First-principles data

Within DFT (r2SCAN), monoclinic Rh2Fe in No. 8 is found to have a mean Bader basin volume (Fe) of 10.6 Å³ and a mean Bader basin volume (Rh) of 14.7 Å³.

reznitskyite (VMgCaO4F) was studied in DFT (r2SCAN), where its electron density of states mass equals 6.0 m_e, its effective density of conduction states at 300 K equals 3.7e+20 per cm³, its distance to the next conduction band equals 0.04 eV, its hole mass equals 5.1 m_e, its hole density of states mass equals 8.1 m_e and its effective density of valence states at 300 K equals 5.8e+20 per cm³.

rhombohedral CuKF6 in No. 148 was studied in hybrid DFT (HSE06), where its formation energy equals -1.3 eV per atom.

tetragonal GaIr4Ca2P3 in No. 115 was studied in DFT (r2SCAN), where its absorption of a small sphere in water (400 to 700 nm) equals 19 μm²/μm³ and its absorption of a small sphere in water (700 to 1350 nm) equals 5.3 μm²/μm³.

Within r2SCAN+rVV10, orthorhombic Ta2CsS4 in No. 58 is found to have a daylight through a 10 nm film of 70 %, a width of hyperbolic range of 0.65 eV and a mean interband ε2 from 800 to 2500 nm of 0.05.

Within r2SCAN+rVV10, a Cr(110)/baddeleyite-type HfO2(001) stack (remark: this method failed a lab check: a work of adhesion's change between two substrates) is found to have a work of separation of 2.17 J/m², a work of adhesion (at most twice the metal's surface energy) of 2.17 J/m² and a contact angle of 108 degrees.

the MgSnO3/Ge interface was studied in dielectric-dependent PBE0 (remark: a learned potential made the glass; this method failed its lab check), where its calculated insulator gap equals 4.000 eV.

Within r2SCAN+rVV10, amorphous Si0.67La0.19Al0.14O1.84 (remark: a learned potential made the glass) is found to have an electronic dielectric constant of 2.60 and a static dielectric constant of 7.23.

Within TPSS, cubic CoRh3 in No. 221 is found to have a magnetic moment of 0.8 μB per atom.

Within r2SCAN+U, tetragonal PtCoSbO6 in No. 102 is found to have a Curie Weiss temperature of -93 K.

rhombohedral Zn2PdSr in No. 160 was studied in DFT (r2SCAN), where its permittivity at 633 nm (ε1) equals -9.9 and its permittivity at 633 nm (ε2) equals 5.4.

Within r2SCAN with HSE06 band edges, a missing C atom in antifluorite dimagnesium carbide (under the most favorable growth conditions for the defect) (remark: further charges may be stable) is found to have a formation energy with Fermi level at valence band top (charge +2) of -0.37 eV, a formation energy with Fermi level at valence band top (charge +1) of 0.96 eV and a formation energy with Fermi level at valence band top (charge 0) of 2.34 eV.

Within DFT (r2SCAN), half-Heusler VCoSn in F-43m is found to have an elastic constant C44 of 49.91 GPa, a Poisson's ratio (Hill average) of 0.327, a longitudinal speed of sound in a polycrystal of 5.593 km/s, a transverse speed of sound in a polycrystal of 2.833 km/s and an elastic Debye temperature of 375.6 K.

monoclinic Sn4RhCo in No. 15 was studied in DFT (r2SCAN), where its states at Fermi level with spin-orbit coupling equals 0.30 per eV per atom.

Within DFT (r2SCAN), a Zn substitutional on Cd (site 4 of 6) in rhombohedral HgCd6S4Se3 in No. 160 (1/18 substitution) is found to have a calculated widest gap near the Fermi level of 0.821 eV and a calculated gap between filled and empty levels of 0.821 eV.

Within DFT (r2SCAN), cubic Ni2WTa3N in No. 227 is found to have a calculated band gap of 0.0 eV.

Holes in YCuMgTe3 in P21/m was studied in r2SCAN + spin-orbit coupling (remark: The undoped crystal's own electrons and holes change the coefficient by 10 μV/K or more up to 10¹⁸ per cm³ at 600 K and up to 10¹⁹ at 900 K, and the second set's often at heavier doping and lower temperature too. Those values hang on the gap, and on giving electrons and holes the same relaxation time. r2SCAN usually makes a gap too narrow. HSE06 gives these bands a gap of 0.88 eV), where its Seebeck coefficient at 300 K (doping 1e+18 per cm³) equals 430 μV/K, its Seebeck coefficient at 300 K (doping 1e+19 per cm³) equals 240 μV/K and its Seebeck coefficient at 300 K (doping 1e+20 per cm³) equals 95 μV/K.

triclinic CuC10N2H6I4Cl2 in No. 2 was studied in r2SCAN+rVV10 shifted to the HSE06 gap, where its refractive index at long wavelengths equals 1.91, its electronic permittivity equals 3.65, its refractive index at 589 nm equals 1.97, its birefringence at long wavelengths equals 0.423, its birefringence at 589 nm equals 0.469 and its Abbe number equals 18.

monoclinic Pt2GeO6 in No. 12 (temperature: 600 K) was studied in r2SCAN+rVV10, where its frequency below which heat is carried in 100 nm grains (50%) equals 105 cm-1 and its frequency below which heat is carried in 100 nm grains (90%) equals 225 cm-1.

orthorhombic Cd2STe in No. 31 was studied in rVV10, where its lowest optical phonon at the zone centre (negative if imaginary) equals 28.82 cm⁻¹.

Within DFT (r2SCAN), monoclinic magnesium tungsten oxide in No. 13 is found to have a mean longitudinal polar phonon of 83 meV.

Within DFT (r2SCAN), orthorhombic ZnFe2 in No. 71 is found to have a density of 7.94 g/cm³, an energy above competing phases of 61 meV/atom, a cohesive energy of 3.55 eV/atom and a states at Fermi level of 0.70 per eV per atom.

monoclinic Mn2MgS4 in No. 10 was studied in DFT (r2SCAN), where its bulk modulus equals 44 GPa.

monoclinic MnCoNaSe3 in No. 11 was studied in DFT (r2SCAN), where its magnetic moment equals 0.0 μB per atom.

tetragonal SnGeSi2N4 in No. 82 was studied in r2SCAN+rVV10, where its density of states within about 0.2 eV of the Fermi level equals 0.141 states/eV per atom.

ScAgGa in P-6m2 (+1.5% uniaxial strain along [1-100], other dimensions held) was studied in DFT (LDA) (remark: without LO-TO splitting), where its highest zone-center phonon equals 216 cm⁻¹.

Hf3Pd2Al3 in P-62m (-2% uniaxial strain along [1-100]) was studied in r2SCAN-L, where its volume equals 18 Å³ per atom.

orthorhombic GeB3 in No. 74 was studied in r2SCAN shifted to the HSE06 gap, where its calculated onset above band gap equals 0.35 eV, its onset of direct absorption at 10 per μm equals 2.99 eV, its direct absorption at 589 nm equals 0.00 per μm and its efficiency of an ideal solar cell 0.5 μm thick by direct absorption equals 8.6 %.

Na2PtSe2 in Cmc21 was studied in DFT (r2SCAN), where its refractive indices for light polarised (along a) equals 3.073, its refractive indices for light polarised (along b) equals 2.169 and its refractive indices for light polarised (along c) equals 2.368.

monoclinic MnInO5As in No. 9 was studied in r2SCAN+U+rVV10, where its density equals 5.18 g/cm³ and its energy above competing phases equals 23 meV/atom.

Pr3Cu3Sb4 in I-43d was studied in DFT (r2SCAN), where its field gradient Vzz (Cu) equals -0.28 ×10²¹ V/m², its field gradient's asymmetry (Cu) equals 0.00, its quadrupole coupling size (Cu) equals 1.48 MHz, its highest NQR line (Cu) equals 0.741 MHz, its field gradient Vzz (Sb) equals -18.0 ×10²¹ V/m² and its field gradient's asymmetry (Sb) equals 0.00.

Within r2SCAN+rVV10, monoclinic ScIBr2 in No. 12 is found to have a volume of 33 Å³ per atom.